Computed values

Q: What does r2SCAN+rVV10 give for monoclinic CdSnSbAs (Cc)?
A: The zz component of the Cd electric-field-gradient tensor in its principal axis system is 2.78 ×10²¹ V/m², the Cd-site field-gradient asymmetry parameter is 0.68, the zz component of the Sn electric-field-gradient tensor in its principal axis system is -0.98 ×10²¹ V/m², the Sn-site field-gradient asymmetry parameter is 0.84, the zz component of the Sb electric-field-gradient tensor in its principal axis system is -24.9 ×10²¹ V/m² and the Sb-site field-gradient asymmetry parameter is 0.66.

Q: What does r2SCAN+rVV10 give for orthorhombic Ba3Pd2Bi7 (Cmmm)?
A: The zz component of the Pd electric-field-gradient tensor in its principal axis system is 2.23 ×10²¹ V/m², the Pd-site field-gradient asymmetry parameter is 0.80, the magnitude of the Pd quadrupole coupling constant is 35.5 MHz and the highest-frequency Pd NQR line is 9.70 MHz.

Task: estimate the r2SCAN+rVV10 result for a-SiN0.754 (ρ = 2.510 g/cm³) (remark: a learned potential made the glass).
Answer: harmonic lattice specific heat CV at 500 K 0.929 J/(g K) and harmonic lattice specific heat CV at 600 K 0.982 J/(g K)

Task: estimate the r2SCAN meta-GGA result for tetragonal KPN2 (I-42d).
Answer: bandgap pressure coefficient αP 10.7 meV/GPa, calculated band gap volume deformation potential -1.64 eV, calculated volume deformation potential of the minimum direct band gap -1.64 eV and inverse volume compressibility 153 GPa